hexagonal WMo3Te6Se2 [#187] by r2SCAN+D4 => magnetic moment 0.00 μB per formula unit
tetragonal Ba3Sn2 [#127] by r2SCAN (remark: the magnetic order is undecided) => magnetic moment 0.44 μB per formula unit
hexagonal LiNi3 [#194] by r2SCAN => magnetic moment 1.81 μB per formula unit
FeMn2CoNi8 [P-31m] by HSE12s (remark: doubtful: the cell isn't fully relaxed; another spin order may be lower) => magnetic moment 22.07 μB per formula unit
rhombohedral KPrO2 [#166] by r2SCAN (remark: 4f moments left out) => magnetic moment 0.00 μB per formula unit
Cu2SnSiF12 [P-1] by r2SCAN (remark: another spin order may be lower) => magnetic moment 2.00 μB per formula unit
BiVO4 [Pbcn] by r2SCAN+rVV10 => magnetic moment 0.00 μB per formula unit
trigonal Fe2Co3Ge [#164] by MS2 => magnetic moment 10.62 μB per formula unit